Computed values

* Pn-3m SiC2N4(110) on Pnma Sb2S3(100): r2SCAN+rVV10 with HSE06 band edges valence offset (film less substrate) -1.91 eV, conduction offset (film less substrate) 1.87 eV
* cubic CdS (110) on top of tetragonal HfO2 (100): r2SCAN+rVV10 with HSE06 band edges valence offset (film less substrate) 1.63 eV, conduction offset (film less substrate) -2.56 eV
* cubic GaSb (110) on top of cubic InP (110): r2SCAN+rVV10 valence offset (film less substrate) 1.00 eV
* InSe (0001) (P63/mmc) on top of cubic YN (100): r2SCAN+rVV10 with HSE06 band edges valence offset (film less substrate) -1.02 eV, conduction offset (film less substrate) -0.963 eV
* Fm-3m SrF2(111) on Fm-3m Mg2Sn(111): r2SCAN+rVV10 with HSE06 band edges valence offset (film less substrate) -7.53 eV, conduction offset (film less substrate) 1.50 eV
* F-43m InAs(110) on F-43m CdS(110): r2SCAN+rVV10 with HSE06 band edges valence offset (film less substrate) 1.39 eV
* Pnnm Bi2O2S(011) on R-3m KLaS2(0001), fit 2: r2SCAN+rVV10 with HSE06 band edges valence offset (film less substrate) 0.0166 eV, conduction offset (film less substrate) -2.09 eV
* tetragonal AlInP2 (100) [zincblende (110)] on top of tetragonal AlInAs2 (112) [zincblende (110)], fit 3: r2SCAN+rVV10 with HSE06 band edges (remark: not checked against measurements) valence offset (film less substrate) -0.55 eV, conduction offset (film less substrate) 0.24 eV